Calculated properties

formula & symmetry & case & theory & result \\
\hline
ScZrCoZn & F-43m & - & HSE12s & density of states within about 0.4 eV of the Fermi energy 0.441 states/eV per atom; Hill shear modulus 38.82 GPa; polycrystalline Young's modulus (Hill) 104.1 GPa; elastic constant C$_{11}$ 127.3 GPa; elastic constant C$_{12}$ 99.18 GPa; elastic constant C$_{44}$ 74.32 GPa \\
Al2TeS & P4/mmm & - & HSEsol & density of states within about 0.4 eV of the Fermi energy 0.282 states/eV per atom \\
Ti8Si2C3N & Cm & +4.5% shear strain between [001] and [010] & GGA-PBEsol & density of states within about 0.4 eV of the Fermi energy 0.470 states/eV per atom; energy relative to the unstrained structure 11.73 meV/atom; shear stress component 6.815 GPa \\
Zr$_{6}$CuTe$_{2}$ & P31m & Se$_\text{Te}$ center, 1 in 12 & HSE06 & density of states within about 0.4 eV of the Fermi energy 0.460 states/eV per atom \\